First-principles data

compound	space group	system	method	result
L12 AlNi3	-	-	PBEsol	lowest ω_opt(Γ) (< 0 if imaginary) 213.1 1/cm
Li2SnBr6	R-3	at 4 GPa	SevenNet-0+D3(BJ) (machine-learned potential)	lowest ω_opt(Γ) (< 0 if imaginary) 80.23 1/cm
ZrLi2RbKTe4	P2, monoclinic	-	r2SCAN	lowest ω_opt(Γ) (< 0 if imaginary) 30.35 1/cm
Ni4Ti2ZrHfGe4	Pm, monoclinic	+1.12% [010]/[001] shear strain	PBEsol	lowest ω_opt(Γ) (< 0 if imaginary) 111.7 1/cm
CaZr2Ru2	I4/mmm	-	PET-OMat-S (machine-learned potential)	lowest ω_opt(Γ) (< 0 if imaginary) 95.47 1/cm
CdHg2Cu2Te5	R3m	-	PET-OMAD-S (machine-learned potential)	lowest ω_opt(Γ) (< 0 if imaginary) 14.13 1/cm
anti-NiAs-type NbN	-	+1% equibiaxial strain in (11-20)	PET-OMat-S (machine-learned potential)	lowest ω_opt(Γ) (< 0 if imaginary) 177.2 1/cm
Au3Zr	P63/mmc, hexagonal	-	PBEsol	lowest ω_opt(Γ) (< 0 if imaginary) 36.66 1/cm; ρab (phonon-limited, 300 K) 38.88 μΩ cm; 300 K lattice-scattering resistivity along c 64.71 μΩ cm; EPC constant λ 0.747; average distance an electron travels between collisions at 300 K 3.322 nm
Cr3TiW2	Amm2, orthorhombic	-	r2SCAN	lowest ω_opt(Γ) (< 0 if imaginary) 151.4 1/cm
Zn2InZr	I-4m2, tetragonal	-	MACE-MPA-0 (machine-learned potential)	lowest ω_opt(Γ) (< 0 if imaginary) 44.33 1/cm
In2SbPS6	Pmn21, orthorhombic	-	PBEsol	lowest ω_opt(Γ) (< 0 if imaginary) -163.5 1/cm
Sr4GeS5	I4/mmm	-	PET-OMAD-S (machine-learned potential)	lowest ω_opt(Γ) (< 0 if imaginary) -168.1 1/cm